Simulation summary

CaPt2Si (Cmcm) by derived from r2SCAN and from the RPA on formation and cohesion (on r2SCAN's orbitals) => discrepancy in energy of formation between the random-phase approximation and the exchange-correlation functional 0.11 eV atom⁻¹